Calculated properties

Q: What does DFT-r2SCAN give for tetragonal LaRh₂In₂ (P4/nmm, No. 129)?
A: The avg. Bader vol. (La) is 23.2 Å3, the avg. Bader vol. (Rh) is 23.5 Å3 and the avg. Bader vol. (In) is 20.2 Å3.

Task: estimate the r²SCAN+rVV10 result for orthorhombic Cs₂BeHfSe₄ (Fddd, No. 70).
Answer: avg. Bader vol. (Cs) 40.4 Å3, avg. Bader vol. (Be) 2.6 Å3, avg. Bader vol. (Hf) 15.6 Å3 and avg. Bader vol. (Se) 42.6 Å3

Q: What does DFT-r2SCAN give for triclinic Cr₃Ni₆Rh₂ (P1̄, No. 2)?
A: The avg. Bader vol. (Cr) is 10.1 Å3, the avg. Bader vol. (Ni) is 11.6 Å3 and the avg. Bader vol. (Rh) is 14.8 Å3.

Q: What does r²SCAN+rVV10 give for monoclinic NaAgHg₂Cl₆ (C2/c, No. 15)?
A: The avg. Bader vol. (Na) is 9.6 Å3, the avg. Bader vol. (Ag) is 19.0 Å3, the avg. Bader vol. (Hg) is 23.2 Å3 and the avg. Bader vol. (Cl) is 29.9 Å3.

Q: What does r²SCAN+U give for monoclinic Ca₂NiPaO₆ (C2/m, No. 12)?
A: The avg. Bader vol. (Ca) is 12.2 Å3, the avg. Bader vol. (Ni) is 8.0 Å3, the avg. Bader vol. (Pa) is 15.3 Å3 and the avg. Bader vol. (O) is 13.5 Å3.

Task: estimate the DFT-r2SCAN result for tetragonal NbNi₁₅Sb₄ (P4/mmm, No. 123).
Answer: avg. Bader vol. (Nb) 12.2 Å3, avg. Bader vol. (Ni) 11.5 Å3 and avg. Bader vol. (Sb) 16.4 Å3

Task: estimate the DFT-r2SCAN result for monoclinic Ba₅Al₂Si₇ (C2/m, No. 12).
Answer: avg. Bader vol. (Ba) 29.0 Å3, avg. Bader vol. (Al) 13.9 Å3 and avg. Bader vol. (Si) 31.6 Å3

Q: What does DFT-r2SCAN give for CaCu6O8 (Fm-3m)?
A: The avg. Bader vol. (Ca) is 10.0 Å3, the avg. Bader vol. (Cu) is 13.9 Å3 and the avg. Bader vol. (O) is 11.8 Å3.

Task: estimate the DFT-r2SCAN result for orthorhombic Y₄C₅ (Pbam, No. 55).
Answer: avg. Bader vol. (Y) 15.4 Å3 and avg. Bader vol. (C) 16.6 Å3

Task: estimate the DFT-r2SCAN result for rhombohedral VRh₄Zn₃ (R3̄m, No. 166).
Answer: avg. Bader vol. (V) 9.1 Å3, avg. Bader vol. (Rh) 16.4 Å3 and avg. Bader vol. (Zn) 10.6 Å3

Q: What does r²SCAN+U give for monoclinic FeP₄O₁₂ (C2/c, No. 15)?
A: The avg. Bader vol. (Fe) is 7.5 Å3, the avg. Bader vol. (P) is 2.9 Å3 and the avg. Bader vol. (O) is 16.3 Å3.

Task: estimate the r²SCAN+rVV10 result for monoclinic LaY₃Se₆ (P2₁/m, No. 11).
Answer: avg. Bader vol. (La) 21.6 Å3, avg. Bader vol. (Y) 15.3 Å3 and avg. Bader vol. (Se) 33.7 Å3

Task: estimate the DFT-r2SCAN result for ZnGe2As3 (Cc).
Answer: avg. Bader vol. (Zn) 16.4 Å3, avg. Bader vol. (Ge) 20.6 Å3 and avg. Bader vol. (As) 27.7 Å3

Task: estimate the DFT-r2SCAN result for rhombohedral Ba₄Zn₃ (R3̄m, No. 166).
Answer: avg. Bader vol. (Ba) 36.0 Å3 and avg. Bader vol. (Zn) 42.8 Å3

Q: What does r²SCAN+rVV10 give for NiPdSb6 (C2/m)?
A: The avg. Bader vol. (Ni) is 14.2 Å3, the avg. Bader vol. (Pd) is 20.1 Å3 and the avg. Bader vol. (Sb) is 27.6 Å3.

Q: What does DFT-r2SCAN give for monoclinic phosphorus nitride imide (P2/c, No. 13)?
A: The avg. Bader vol. (P) is 3.3 Å3, the avg. Bader vol. (N) is 15.6 Å3 and the avg. Bader vol. (H) is 2.9 Å3.